Cd8Si8Sb15S [C2, No. 5]; r2SCAN meta-GGA; enthalpy of formation: 0.01 eV per atom
LaCePt2In6 [Amm2, No. 38]; DFT (PBEsol); enthalpy of formation: -0.55 eV per atom
Zr3NbGa2C2 [P-3m1, No. 164], ordered P-3m1 structure with 0% unlike-atom pairs; OFR2 (remark: doubtful: it includes the strain energy of another functional's geometry); enthalpy of formation: -0.77 eV per atom
CaMg2PAs [P3m1, No. 156]; DFT (PBEsol); enthalpy of formation: -0.96 eV per atom
Ca2MnTiO6 [P21/c, No. 14]; r2SCAN+U; enthalpy of formation: -3.01 eV per atom
Ti3TaZn2 [P-3m1, No. 164]; WC; enthalpy of formation: -0.10 eV per atom
Dy5Se6S [C2/m, No. 12]; r2SCAN+rVV10; enthalpy of formation: -2.23 eV per atom
VZnCd2Sn3 [C2/m, No. 12]; r2SCAN meta-GGA (remark: not the ground state; doubtful); enthalpy of formation: 0.23 eV per atom
Li2MgHf2N4 [P3m1]; r2SCAN meta-GGA; enthalpy of formation: -1.43 eV per atom
Ni5IrGa6 [C2/m, No. 12]; r2SCAN meta-GGA; enthalpy of formation: -0.36 eV per atom
FrRb2Ag3Sb2 [R-3m, No. 166]; MS2; enthalpy of formation: -0.31 eV per atom
Ba4MnRh4Cu [P2/m, No. 10]; r2SCAN meta-GGA; enthalpy of formation: -0.22 eV per atom
LaRhAl [Pnma]; r2SCAN meta-GGA; enthalpy of formation: -0.85 eV per atom
aluminum phosphate (AlPO4) [Cmcm, No. 63]; r2SCAN meta-GGA; enthalpy of formation: -2.81 eV per atom [experiment: AlPO4 (phase not stated): formation enthalpy = -1733.8 kJ/mol (single crystal, 298 K)]
MgHgBeS3 [P3m1]; r2SCAN+rVV10 (remark: doubtful: it includes the strain energy of another functional's geometry); enthalpy of formation: -0.94 eV per atom
NaBaPd [Pnma, No. 62]; r2SCAN meta-GGA; enthalpy of formation: -0.32 eV per atom